According to r²SCAN+rVV10, C8H9NS (space group No. 14) has a mean Bader charge (C) of 0.00 e, a mean Bader charge (H) of 0.14 e, a mean Bader charge (N) of -1.28 e and a mean Bader charge (S) of -0.02 e. According to DFT (r2SCAN), Y10CoAl3 (space group No. 194) has a mean Bader charge (Co) of -2.92 e and a mean Bader charge (Al) of -1.96 e.